[HSE] ZnNb₄Se₈ (F-43m, cubic): calculated VBM–CBM gap = 0.6 eV
[r2SCAN+D4] half-Heusler TiCoSb (F-43m): C33 = 295 GPa, C44 = 77.0 GPa, C66 = 77.0 GPa
[r2SCAN+rVV10] PdRuBr₆ (C2/m, monoclinic): formation energy from the elements = -0.4 eV/atom
[r²SCAN] Pd14SnSb (P4/mmm): real part of the dielectric constant at a wavelength of 633 nm = -9.2, imaginary permittivity ε″ at 633 nm = 18
[r²SCAN] U2Pt2In (P4/mbm), (110) surface, ending in half a plane of In over U: E_vac − EF = 3.9 eV
[r²SCAN] CaZnIn₅ (P4/mmm, tetragonal): V/N = 25 Å3/atom
[r2SCAN+rVV10] YSe (100) [Fm-3m]/CuPN₂ (101) [I-42d] stack: shortest interatomic distance across the interface = 2.24 angstrom, interfacial dipole = -1.67 eV
[OFR2] B2 AuMg: near-Fermi-level density of states (DOS, window half-width ≈ 0.2 eV) = 0.279 states/eV per atom, average Fermi velocity = 13.44 10⁵ m/s
[r²SCAN] Rb4LiCd3F12 (Im-3m): mean atoms-in-molecules (AIM) basin volume for Rb = 24.5 Å³, mean atoms-in-molecules (AIM) basin volume for Li = 3.5 Å³, mean atoms-in-molecules (AIM) basin volume for Cd = 13.0 Å³, mean atoms-in-molecules (AIM) basin volume for F = 15.3 Å³
[GGA-PBEsol] LaTiC (Pmmn, orthorhombic), fixed LaScC cell: electron-phonon coupling constant λ = 0.586, mean free path of electrons at 300 K = 2.461 nm
[r²SCAN] Ba₃Pt₂Sn₄ (C2/m, monoclinic), recoil-free γ-ray resonance absorption by tin-119: average Mössbauer isomer shift (IS) referenced to CaSnO₃ or SnO₂ = 2.02 mm/s
[r²SCAN] Hf2NbAl (Cmcm): volumetric mass density = 10.28 g/cm^3, formation energy with respect to competing phases = 23 meV per atom, cohesion energy = 5.97 eV/atom, N(EF) = 0.67 per eV per atom
[r²SCAN] AlGaN₂ (10-10)–Ni₂Ga₃ interface: γ_int = 1.89 J m⁻²
[r2SCAN with HSE06 band edges] SiO₂ (silica) (Cc, monoclinic), B(Si), 4a site (0, 0.13, 0), most favorable growth conditions for the defect (remark: further charges may be stable): formation energy at the VBM for charge state 0 = 1.53 eV, formation energy at the VBM for charge state -1 = 4.68 eV
[r2SCAN+rVV10] amorphous Hf₀.₃₈Zr₀.₂₉La₀.₂₁Mg₀.₁₂O₀.₈₈₈N₀.₅₉₂ (remark: a learned potential made the glass; this method failed its lab check; its conductivities tend to be low): thermal conductivity at 600 K from Allen-Feldman theory = 0.867 W/(m K)
[HSE] ZnAl2O4 spinel (Fd-3m), F on O's site (remark: further charges may be stable): trap level Et − Ev (0/+) = 5.92 eV, donor ionization energy (0/+) = 0.07 eV